{"formula": "InLi2Cl5", "sg": "I4/m", "xc": "LDA", "unit-cell volume [Å³]": 328.6, "number of atoms in the cell": 16}
{"formula": "SnAuSr", "sg": "P63/mmc", "xc": "OFR2", "volume of the conventional unit cell [Å³]": 163.4, "number of atoms in the cell": 6}
{"formula": "Sn3TeS2", "sg": "Immm", "xc": "r2SCAN+rVV10", "unit-cell volume (12 atoms) [Å³]": 319.7, "volume per atom [Å³]": 26.64}
{"formula": "Al3AgTa2", "sg": "P63/mmc", "xc": "EAM (force field)", "remark": "doubtful: it relaxed to a cell whose proportions differ from the given one's by over 8%", "unit cell volume [Å³]": 206.6, "number of formula units Z": 2, "volume per atom [Å³]": 17.22}
{"formula": "rutile TiO2", "sg": "P42/mnm", "xc": "MS-B86bl", "conventional cell volume [Å³]": 64.09, "number of formula units Z": 2}
{"formula": "Ga4CdSb4S", "sg": "Cm", "xc": "r2SCAN+rVV10", "unit-cell volume (20 atoms) [Å³]": 554.6}
{"formula": "HgPd8Ge2", "sg": "C2/m", "xc": "r²SCAN", "cell volume V [Å³]": 345.1, "number of formula units Z": 2, "volume per atom [Å³]": 15.68}
{"formula": "NaMoO2", "sg": "R-3m", "xc": "GGA-PBEsol", "unit cell volume (hexagonal axes, 12 atoms) [Å³]": 122.7, "volume per atom [Å³]": 10.23}
{"formula": "SrBiO3", "sg": "I4/m", "xc": "r2SCAN+rVV10", "volume of the conventional unit cell [Å³]": 308.4, "number of atoms in the cell": 20, "volume per atom [Å³]": 15.42}
{"formula": "InMgTe2I", "sg": "P2/m", "xc": "PET-MAD-S 1.6 (machine-learned potential)", "unit cell volume [Å³]": 166.2, "number of formula units Z": 1, "volume per atom [Å³]": 33.23}
{"formula": "MgB16N16", "sg": "R3m", "xc": "r²SCAN", "volume of the conventional unit cell (hexagonal axes) [Å³]": 602.9, "number of formula units Z": 3, "volume per atom [Å³]": 6.090}
{"formula": "ScInTe", "sg": "P4/nmm", "xc": "TM", "unit cell volume [Å³]": 172.0, "number of formula units Z": 2}
{"formula": "Ga3IrBa", "sg": "Cmcm", "xc": "r²SCAN", "unit cell volume (20 atoms) [Å³]": 441.4}
{"formula": "Hg4Cd3STe6", "sg": "Cm", "xc": "HSE", "unit cell volume (Z = 2) [Å³]": 946.9}
{"formula": "TiCdK2O4", "sg": "I-4", "xc": "MACE-MPA-0 (machine-learned potential)", "remark": "doubtful: it relaxed to a cell whose proportions differ from the given one's by over 8%", "cell volume V [Å³]": 297.8, "number of formula units Z": 2}
{"formula": "manganese monoboride (MnB)", "sg": "I41/amd", "xc": "r²SCAN", "unit cell volume (Z = 8) [Å³]": 134.2}
{"formula": "CaNb2Ru3", "sg": "P4/mmm", "xc": "SevenNet-l3i5 (machine-learned potential)", "unit-cell volume [Å³]": 103.8, "number of atoms in the cell": 6}
{"formula": "ZrCo7", "sg": "P-6m2", "xc": "GGA-PBEsol", "volume of the conventional unit cell [Å³]": 91.81, "number of formula units Z": 1, "volume per atom [Å³]": 11.48}
{"formula": "ScPtKTe4", "sg": "P3m1", "xc": "rev-vdW-DF2", "conventional cell volume (7 atoms) [Å³]": 202.0, "volume per atom [Å³]": 28.85}
{"formula": "Ni2Pt7", "sg": "Immm", "xc": "r²SCAN", "unit-cell volume (18 atoms) [Å³]": 260.5}
{"formula": "wurtzite CdTe", "sg": "P63mc", "xc": "PBEsol+D3(BJ)", "conventional cell volume [Å³]": 132.9, "number of formula units Z": 2, "volume per atom [Å³]": 33.23}
{"formula": "NbHf6N7", "sg": "R3m", "xc": "r²SCAN", "unit-cell volume (hexagonal axes, 42 atoms) [Å³]": 482.6}
{"formula": "Li3ScB2O6", "sg": "P21/c", "xc": "r2SCAN+rVV10", "volume of the conventional unit cell (24 atoms) [Å³]": 227.5}
{"formula": "GaAgCs2Cl6", "sg": "Fm-3m", "xc": "r2SCAN+rVV10", "volume of the unit cell (Z = 4) [Å³]": 1056, "volume per atom [Å³]": 26.40}